Calculated properties

Q: What does PBE give for Y4Sc2AlInN8 (space group Pm)?
A: The unit cell volume is 207.2 Å³ and the number of formula units Z is 1.

Q: What does r²SCAN give for ordered ScOCl0.5I0.5 (space group No. 99)?
A: The unit cell volume is 115.5 Å³ and the number of atoms in the cell is 6.

Q: What does r²SCAN give for LaPtIn2 (space group No. 63)?
A: The unit cell volume (16 atoms) is 380.6 Å³.

Q: What does r²SCAN give for BaGa2H2 (space group No. 164)?
A: The unit cell volume is 87.50 Å³ and the number of formula units Z is 1.

Q: What does r²SCAN give for MgFeRh2 (space group No. 123)?
A: The unit cell volume is 56.20 Å³ and the number of atoms in the cell is 4.

Q: What does LDA give for YSc2Pd3 (space group No. 123)?
A: The unit cell volume is 107.2 Å³, the number of formula units Z is 1 and the volume per atom is 17.87 Å³.

Task: estimate the PET-MAD-S 1.6 (machine-learned potential) result for AgBiSF2 (space group No. 63).
Answer: unit cell volume (20 atoms) 390.8 Å³

Q: What does r²SCAN give for Mg3BeN2O (space group No. 123)?
A: The unit cell volume (Z = 1) is 71.53 Å³.